DFT results

| Compound | Space group | Theory | Result |
|---|---|---|---|
| PdCa2 | P-62m, No. 189 | r2SCAN | volume of the unit cell (9 atoms) 242.3 Å³ |
| SnNaHBr2 | P4/mmm, No. 123 | PBEsol | volume of the unit cell (5 atoms) 134.8 Å³ |
| Ir3KO6 | Cmcm, No. 63 | r2SCAN | volume of the unit cell 625.2 Å³; number of atoms in the cell 40 |
| Zn12ZrHfY2 | P-6m2, No. 187 | PET-OMat-S (machine-learned potential) | volume of the unit cell (16 atoms) 279.2 Å³ |
| Ba2PdSe | R-3m | MACE-MPA-0 (machine-learned potential) | volume of the unit cell (hexagonal axes) 437.0 Å³; number of atoms in the cell 12; volume per atom 36.42 Å³ |
| Al2CrMnB2 | C2/m, No. 12 | PBEsol | volume of the unit cell 266.2 Å³; number of atoms in the cell 24 |
| MgBi2F12 | P-1 | vdW-DF2 | volume of the unit cell (Z = 1) 218.3 Å³; volume per atom 14.55 Å³ |
| Zn2Ni3Sc6 | I4/mmm, No. 139 | r2SCAN | volume of the unit cell 384.1 Å³; number of atoms in the cell 22 |
| PtAuAg2 | R3m | PBEsol | volume of the unit cell (hexagonal axes, Z = 3) 194.0 Å³; volume per atom 16.17 Å³ |
| CrB-type YGe | - | r2SCAN | volume of the unit cell (8 atoms) 182.1 Å³; volume per atom 22.76 Å³ |
| D88 Zr5Si3 | - | MACE-MPA-0 (machine-learned potential) | volume of the unit cell 304.7 Å³; number of formula units Z 2 |
| SnY4SbSe2 | P2/m, No. 10 | r²SCAN+SOC | volume of the unit cell 217.3 Å³; number of formula units Z 1 |
| Sr2ZrRuO6 | P4/mmm | SevenNet-0 (machine-learned potential) | volume of the unit cell 137.3 Å³; number of formula units Z 1 |
| Sc4Sr3O9 | R3, No. 146 | MACE-MPA-0 (machine-learned potential) | volume of the unit cell (hexagonal axes) 676.6 Å³; number of atoms in the cell 48; volume per atom 14.09 Å³ |
| AlInNi2O5 | Cmcm, No. 63 | r²SCAN+U | volume of the unit cell 349.9 Å³; number of atoms in the cell 36 |
| ScSr2SbO6 | C2/m, No. 12 | PBEsol | volume of the unit cell (Z = 2) 258.4 Å³ |